Computed values

CuMoF₆ (P1̄, #2), (011) slab, outermost layer half a plane of Cu, subsurface F
functional: r2SCAN+U
sphere-integrated magnetic moment of the topmost copper atoms: 0.70 Bohr magnetons
sphere-integrated magnetic moment of the topmost molybdenum atoms: 0.95 Bohr magnetons

GdCuO2 (R-3m), (01-12) surface, ending in O over GdCu
functional: r²SCAN
sphere-integrated magnetic moment of the topmost gadolinium atoms: 6.82 Bohr magnetons